formula	functional	logarithmic moment ω_log of the Eliashberg spectral function at the r2SCAN level [meV]	λ_L (clean limit, r2SCAN) [nm]	clean-limit coherence length (r2SCAN) [nm]	relative width of the superconducting gap distribution on the Fermi surface (r2SCAN functional) [%]	r2SCAN product λ⟨ω²⟩ of EPC constant and mean square phonon frequency [meV²]
antiperovskite SnLa₃N	r2SCAN meta-GGA	11.4	60	245	38	171